r2SCAN+rVV10 run on CaAg2Cd10 (Fmmm, #69) finished: unit-cell volume = 1106 Å³, number of formula units Z = 4
optB88-vdW run on ZrTaSi (P4/nmm) finished: conventional cell volume = 110.0 Å³, number of formula units Z = 2
PBEsol run on GeSiCSn (P3m1, #156) finished: conventional cell volume (Z = 3) = 220.0 Å³
LDA run on B2 ScRh finished: cell volume = 31.35 Å³, number of atoms in the cell = 2